Crystal, Symmetry, Theory, Result
orthorhombic ReO2, -, r²SCAN, shear modulus 167.9 GPa; elastic modulus 423 GPa
CsPbF3, Amm2, r2SCAN+rVV10, E_f -2.67 eV atom⁻¹